Task: estimate the r2SCAN result for Al$_4$Mo$_2$Zr [I4/mmm, tetragonal].
Answer: compression modulus 158 GPa

Task: estimate the MACE-MPA-0 (machine-learned potential) result for Au$_6$InSn [P-6m2, hexagonal].
Answer: compression modulus 95 GPa

Q: What does PBEsol give for NaSrP [P4/nmm]?
A: The compression modulus is 26 GPa.

Q: What does r2SCAN give for V2Sb [I4/mmm]?
A: The compression modulus is 89 GPa.

Q: What does r2SCAN+rVV10 give for C16H18Cu3N2O18P4 [P-1]?
A: The compression modulus is 29 GPa.

Q: What does r2SCAN give for Fe$_2$Mo Laves phase?
A: The compression modulus is 203 GPa.

Q: What does r2SCAN+rVV10 give for C$_4$H$_7$CuNO$_5$ [P2$_1$/c, monoclinic]?
A: The compression modulus is 24 GPa.

Task: estimate the r2SCAN result for MgCr6P4 [P-6m2].
Answer: compression modulus 103 GPa